DFT results

At the r2SCAN meta-GGA level, the 193Ir Mössbauer spectrum of MgTiRhIr (F-43m) shows an isomer shift against Ir metal (Ir) of 0.80 mm/s and a quadrupole splitting (Ir) of 0.00 mm/s.

At the r2SCAN meta-GGA level, usovite (Ba2CaMgAl2F14) shows a mean Bader charge (Ba) of 1.77 e, a mean Bader charge (Ca) of 1.70 e, a mean Bader charge (Mg) of 1.80 e, a mean Bader charge (Al) of 2.63 e and a mean Bader charge (F) of -0.88 e.

At the r2SCAN meta-GGA level, monoclinic PuGeF7 (P21, No. 4) shows a site moments (Pu) of 4.39 μB.

At the r²SCAN+rVV10 level, BeTe(110)/CeO2(110) shows a work of separation of 2.23 J/m², a shortest distance across of 1.58 Å and an interface dipole of 1.91 eV.

According to r²SCAN+U, hexagonal Ba3CoSb2O9 (P63/mmc, No. 194) (at 300 K) has a median free path (heat carriers) of 5.6 nm, a median speed (heat carriers) of 2.3 km/s and a median lifetime (heat carriers) of 2.7 ps.

At the HSE06 hybrid DFT level, triclinic Ag2CrF6 (P-1, No. 2) shows a calculated least direct gap of 1.56 eV.

At the r2SCAN meta-GGA level, Cd substituting for Sc in Sc2In2GaN5 (Immm) (1 in 6) shows a net spin moment of the cell of 0.957 μB and a largest spin moment on one atom of 0.139 μB.

At the harmonic phonons (r²SCAN+U, with PBEsol+U's Born charges) level, orthorhombic SrV2O5 (Pmmn, No. 59) shows a root-mean-square displacement of O along one axis at 298 K by r2SCAN+U of 0.092 Å and a mean frequency of O's phonons by r2SCAN+U of 437 cm⁻¹.

At the HSE06 hybrid DFT level, SrGeSe2 (Pmc21) shows a calculated band gap of 1.2 eV.

At the r²SCAN+rVV10 level, LiIn4GeBi3 (P-43m) shows a density of 6.75 g/cm³, an energy above competing phases of 15 meV/atom, a cohesive energy of 2.77 eV/atom and a states at Fermi level of 0.02 per eV per atom.

At the r2SCAN meta-GGA level, NaLiBeF4 (Pnma) shows a mean Bader basin volume (Na) of 8.1 Å³, a mean Bader basin volume (Li) of 3.0 Å³, a mean Bader basin volume (Be) of 1.3 Å³ and a mean Bader basin volume (F) of 15.7 Å³.

According to r2SCAN meta-GGA, hexagonal Y3CuSnSe7 (P63, No. 173) has a hole mass (in the ab plane) of 0.79 m_e and a hole mass (along c) of 2.9 m_e.

At the r²SCAN+rVV10 with HSE06 band edges level, a Fe_Ti center in FeOCl-type TiNBr (remark: further charges may be stable) shows a transition level above valence band (0/-1) of 0.82 eV and a transition level below conduction band (0/-1) of 0.78 eV.

At the rSCAN level, monoclinic AlIn3AsSb3 (Cm, No. 8) (remark: doubtful: it includes the strain energy of another functional's geometry) shows an energy of mixing from In4AsSb3 and Al4AsSb3 in the I-42m structure of 2.612 meV/atom.

According to r2SCAN meta-GGA, ZrNbNi6 (P-6m2) has a states at the Fermi level per eV per atom of its element (Zr 4d) of 0.32, a states at the Fermi level per eV per atom of its element (Nb 4d) of 0.96 and a states at the Fermi level per eV per atom of its element (Ni 3d) of 0.41.

According to r2SCAN meta-GGA, Ag2SnSe2 (R-3m) has a reflectance (450 nm) of 48 %, a reflectance (550 nm) of 45 %, a reflectance (633 nm) of 43 % and a reflectance (650 nm) of 42 %.